Q: What does DFT-r2SCAN give for the (001) surface of KLi2As (space group Pmmn)?
A: The valence band maximum below the vacuum level is 2.0 eV.

Q: What does DFT-HSE06 give for the (102) face of juangodoyite Na$_{2}$CuC$_{2}$O$_{6}$ (outermost layer NaO, subsurface O, from the bulk band edges)?
A: The valence band maximum below the vacuum level is 7.3 eV.

Task: estimate the DFT-HSE06 result for the (110) face of AgBSe$_{2}$ (space group I$\bar{4}$2d) (outermost layer Se, subsurface AgB, from the bulk band edges).
Answer: valence band maximum below the vacuum level 5.7 eV

Task: estimate the r2SCAN+rVV10 result for the (110) face of C$_{6}$H$_{2}$Cl$_{4}$InN$_{2}$S$_{4}$ (space group Cmcm) (outermost layer Cl (out of N$_{2}$H$_{2}$Cl), subsurface 2 Cl (out of S$_{2}$Cl$_{2}$), In, 2 S (out of S$_{2}$Cl$_{2}$), N$_{2}$H$_{2}$ (out of N$_{2}$H$_{2}$Cl) and C$_{4}$Cl, from the bulk band edges).
Answer: valence band maximum below the vacuum level 6.8 eV

Q: What does DFT-r2SCAN give for the (10$\bar{1}$) face of cryolite-type sodium hexafluorogallate (outermost layer F, subsurface F, F and Na, from the bulk band edges)?
A: The valence band maximum below the vacuum level is 9.3 eV.

Task: estimate the r2SCAN+rVV10 result for the (100) face of In$_{2}$SeS$_{2}$ (space group I4$_{1}$md) (outermost layer half a plane of S, subsurface In, from the bulk band edges).
Answer: valence band maximum below the vacuum level 6.1 eV

Task: estimate the DFT-r2SCAN result for the (11-1) surface of Cu2Ga2TeSe3 (space group C2) (ending in GaSe2 over Cu, from the bulk band edges).
Answer: valence band maximum below the vacuum level 5.0 eV

Task: estimate the r2SCAN+rVV10 result for the (0001) face of Ti$_{2}$MnS$_{6}$ (space group P$\bar{3}$m1) (outermost layer S, subsurface Ti, S, S and Mn, from the bulk band edges).
Answer: valence band maximum below the vacuum level 6.1 eV

Q: What does r2SCAN+rVV10 give for the (001) face of Ag$_{2}$BaSiSe$_{4}$ (space group I$\bar{4}$2m) (outermost layer half a plane of Ag, subsurface 2 Se, from the bulk band edges)?
A: The valence band maximum below the vacuum level is 4.7 eV.

Task: estimate the r2SCAN+D3(BJ)-ATM result for the (100) surface of BaNb2O6 (space group Pbam) (12.1 Å film).
Answer: valence band maximum below the vacuum level 6.1 eV

Task: estimate the DFT-r2SCAN result for the (010) face of Mg$_{2}$GeSiN$_{4}$ (space group Pc).
Answer: valence band maximum below the vacuum level 4.8 eV

Q: What does mBEEF give for the (110) face of MoYN$_{3}$ (space group P2$_{1}$/m) (film 6.0 angstroms in thickness)?
A: The valence band maximum below the vacuum level is 5.8 eV.

Q: What does r2SCAN+U give for the (10$\bar{1}$0) face of CoBaO$_{2}$ (space group P3$_{1}$21) (outermost layer CoO, subsurface Ba, from the bulk band edges)?
A: The valence band maximum below the vacuum level is 3.4 eV.

Task: estimate the DFT-r2SCAN result for the (102) face of B$_{2}$CS (space group I$\bar{4}$2d) (outermost layer B, subsurface B$_{2}$C$_{2}$S$_{2}$, from the bulk band edges).
Answer: valence band maximum below the vacuum level 5.5 eV

Q: What does DFT-HSE06 give for the (100) face of Ga$_{2}$MgTeO$_{6}$ (space group C2/c) (outermost layer Ga, subsurface O, from the bulk band edges)?
A: The valence band maximum below the vacuum level is 6.6 eV.

Q: What does r2SCAN+rVV10 give for the (001) face of TiMnS$_{4}$ (space group P2/m) (outermost layer 2 S, subsurface MnTi, from the bulk band edges)?
A: The valence band maximum below the vacuum level is 5.9 eV.